compound & case & expt. & theory & remark & result \\
\hline
monolayer GaS on Ta2Se & - & - & r2SCAN+rVV10 with HSE06 band edges & this method failed a lab check: a barrier's change between two contacts, against spectra & n-type SBH 0.380 eV; p-type SBH 2.89 eV \\
Cl as an interstitial at the interface of TiC(111) on 4H-SiC(0001) & 3.05×10¹⁴ per cm² & - & HSE06 & the cell has a built-in field; a lone dopant may differ; an idealized interface; the same calculation in r2SCAN failed its lab check on Si and Ge & n-type Schottky barrier height 0.88 eV; Φ$_{Bp}$ 2.26 eV \\
Cd/GaP(001) & - & - & r2SCAN with HSE06 band edges & this method failed a lab check: a barrier's change between two contacts on one III–V crystal; this method failed a lab check: a barrier's change between two nitrides or other such compounds on Si or Ge & n-type SBH 1.49 eV; p-type SBH 0.74 eV \\
orthorhombic YSi(010) contact on rhombohedral Al$_2$O$_3$(01-12) & - & - & r2SCAN+rVV10 with HSE06 band edges & this method failed a lab check: a barrier's change between two metals on one substrate & n-type SBH 2.62 eV; p-type SBH 5.58 eV \\
Ti$_3$Cu$_4$/Ge(110) & - & - & r2SCAN with HSE06 band edges & this method failed its lab check & n-type SBH 0.47 eV; p-type SBH 0.18 eV \\
orthorhombic Ni$_3$B(001) contact on tetragonal Ba$_2$ZrS$_4$(001) & - & - & r2SCAN+rVV10 with HSE06 band edges & this method failed a lab check: a barrier's change between two metals on one substrate & n-type SBH -0.67 eV; p-type SBH 2.03 eV \\
a-Hf$_{0.8}$Zr$_{0.2}$O$_{1.45}$N$_{0.36}$/Si stack & - & - & r2SCAN with hybrid band edges & a learned potential made the glass; this method failed its lab check & CBO (Hf$_{0.8}$Zr$_{0.2}$O$_{1.45}$N$_{0.36}$ relative to Si) 0.826 eV; VBO (Si relative to Hf$_{0.8}$Zr$_{0.2}$O$_{1.45}$N$_{0.36}$) 2.692 eV \\
PdSn on O-terminated diamond(001) & - & - & r2SCAN with HSE06 band edges & this method failed its lab check & n-type SBH 2.89 eV; p-type SBH 2.41 eV \\
ZrSi$_2$/Si(110) & - & ZrSi2 on Si: Schottky barrier for electrons = 0.55 eV (n-type Si), Schottky barrier for holes = 0.55 eV (p-type Si) & r2SCAN with HSE06 band edges & - & n-type SBH 0.498 eV; p-type SBH 0.621 eV \\
tetragonal Ta$_2$Si(101) contact on hexagonal AlN(10-10) & - & - & r2SCAN+rVV10 with HSE06 band edges & this method failed a lab check: a barrier's change between two metals on one substrate & n-type SBH 2.59 eV; p-type SBH 3.05 eV \\
interface between Au(001) and monoclinic tungsten trioxide-structured WO$_3$(−101) & - & - & r2SCAN+rVV10 with HSE06 band edges & - & n-type SBH 0.101 eV \\
cubic ThN(100) contact on cubic ZnSe(100) & - & - & r2SCAN+rVV10 with HSE06 band edges & this method failed a lab check: a barrier's change between two metals on one substrate & n-type SBH 0.381 eV; p-type SBH 1.96 eV \\